First-principles data

* cubic CoCrSiTi (F-43m), cell parameters taken from CrMnCoSi: r2SCAN (remark: doubtful: a control may not isolate what it is meant to, or may not be quite as described) net spin moment 0.25 μB/atom
* hexagonal AsNaZn (P-6m2): WC (remark: doubtful: the result may owe much to the strain of another method's geometry) theoretical band-gap energy 0.00 eV
* tetragonal Al₄Ca₂Ge₂Pt (I4/mmm): r2SCAN reflectance at a wavelength of 450 nm 54 %, reflectance at a wavelength of 550 nm 48 %, reflectance at a wavelength of 633 nm 45 %, reflectance at a wavelength of 650 nm 44 %
* D019 MoRh₃: r2SCAN stiffness coefficient c11 492 GPa, stiffness coefficient c12 187 GPa, stiffness coefficient c13 195 GPa, stiffness coefficient c33 540 GPa, stiffness coefficient c44 123 GPa
* tetragonal F₄In₂Zn (I4/mmm): r2SCAN convex hull distance ΔE_hull 107 meV atom⁻¹, cohesive energy (E_coh) 3.47 eV per atom, mass per unit volume 5.25 g/cm3
* monoclinic Cu₂NiO₂ (C2/c): r2SCAN elastic shear modulus 23 GPa, Young's modulus of elasticity 64 GPa
* Na4CdU3N8 (R-3m): r2SCAN theoretical band-gap energy 1.10 eV
* RbAu2P (Cmcm): r2SCAN+rVV10 convex hull distance ΔE_hull 0.0 meV atom⁻¹, cohesive energy (E_coh) 3.41 eV per atom, mass per unit volume 7.50 g/cm3, ΔHf (incl. SOC) -0.402 eV per atom
* Cs4Np3O10 (I4/mmm): r2SCAN+U theoretical lowest direct bandgap 0.59 eV, bandgap calculated with spin–orbit coupling (SOC) 0.06 eV
* Sc4TiN5 (I4/mmm): r2SCAN plasma energy ħω_p along a 4.0 eV, Drude plasma energy ħω_p in the c direction 2.4 eV
* tetragonal AgPd₂Zn (P4/mmm): r2SCAN ρ(300 K) 2.8 μΩ cm
* triclinic CuGdO₈W₂ (P-1): HSE06 theoretical lowest direct bandgap 2.79 eV, bandgap calculated with spin–orbit coupling (SOC) 2.69 eV
* hexagonal Ge₂NiY₆ (P-62m): r2SCAN (ρλ)_max (worst transport axis) 58.4 ×10⁻¹⁶ Ω m², transport spin polarization Pt 36 %
* Tl2Au2P2Se6 (C2/m), (110) surface, ending in Se over Tl, from the bulk band edges: r2SCAN+rVV10 E_vac − E_VBM 5.31 eV
* monoclinic Bi₂S₄Sn (C2/m): r2SCAN+rVV10 6s orbital population per Bi atom (occupied states) 2.0, VBM-referenced center of mass of the occupied Bi 6s partial DOS -10.74 eV, 6p orbital population per Bi atom (occupied states) 2.2, 5s orbital population per Sn atom (occupied states) 1.9, VBM-referenced center of mass of the occupied Sn 5s partial DOS -5.72 eV, 5p orbital population per Sn atom (occupied states) 1.6
* monoclinic AgCuF₆Ga (C2/c): r2SCAN density-of-states mass of conduction electrons 21 m_0, 300 K effective density of conduction-band states NC 2.3e+21 cm⁻³, E(next same-spin CB) − E(lowest CB) 1.60 eV, mh 6.6 m_0, mh* (DOS) 7.7 m_0, valence-band effective DOS at 300 K 5.3e+20 cm⁻³